{"formula": "Ag2AlH5", "sg": "P4/mmm, tetragonal", "xc": "SevenNet-l3i5 (machine-learned potential)", "unit cell volume [Å³]": 84.90, "number of formula units Z": 1, "volume per atom [Å³]": 10.61}
{"formula": "W2NbSb", "sg": "P42/mmc", "xc": "PET-MAD-S 1.6 (machine-learned potential)", "unit cell volume (8 atoms) [Å³]": 136.7}